DFT results

When SnGeSi14 in P-42m is calculated with GFN1-xTB (tight binding), the unit-cell volume is 361.7 Å³ and the number of atoms in the cell is 16.

We ran PET-OMat-S (machine-learned potential) on NiAuAl2 in R3m and found that its unit cell volume (hexagonal axes, Z = 3) is 181.7 Å³.

We ran GGA-PBEsol on Sb4SnGe7 in P2 and found that its unit cell volume is 268.0 Å³, its number of formula units Z is 1 and its volume per atom is 22.34 Å³.

We ran GGA-PBEsol on RbHSO4 in P21/c and found that its cell volume V is 409.8 Å³, its number of formula units Z is 4 and its volume per atom is 14.64 Å³.

We ran GGA-PBEsol on Ca2AlNbO6 in Fm-3m and found that its cell volume is 448.7 Å³ and its number of atoms in the cell is 40.

When Ge3Bi2SeTe5 in R3m is calculated with rVV10, the conventional cell volume (hexagonal axes, Z = 3) is 1038 Å³.

We ran GGA-PBEsol on BaInBi in I4_1md and found that its cell volume V is 443.5 Å³, its number of formula units Z is 4 and its volume per atom is 36.96 Å³.

When CdI2-type cobalt(II) iodide is calculated with GGA-PBEsol, the conventional cell volume (Z = 1) is 78.48 Å³.

When Cs2CdZnF6 in Fm-3m is calculated with CAM-B3LYP, the cell volume is 661.4 Å³, the number of formula units Z is 4 and the volume per atom is 16.54 Å³.

When KSrLaCl6 in P-31c is calculated with r2SCAN+rVV10, the volume of the unit cell is 601.0 Å³ and the number of formula units Z is 2.

When rocksalt zirconium carbide is calculated with rev-vdW-DF2, the unit cell volume (Z = 4) is 103.6 Å³.

We ran MS1 on LaRhGa5 in P4/mmm and found that its unit cell volume (Z = 1) is 134.3 Å³ and its volume per atom is 19.19 Å³.